Computed values

formula & symmetry & case & theory & zero-phonon transition energy for electron capture by the q = +1 defect [eV] & lattice reorganization energy λ (e⁻ capture, initial q = +1) [eV] & ⟨ħω⟩ (e⁻ capture, initial q = +1) [meV] & Huang–Rhys factor (lower bound) for electron capture in the +1 charge state & classical energy barrier to non-radiative electron capture by the defect in charge state +1 [eV] \\
\hline
Ag2GaAlTe4 & I-4 & F on Te's site & r2SCAN+rVV10 with HSE06 band edges & 0.83 & 0.82 & 15 & 55.6 & 0.00 \\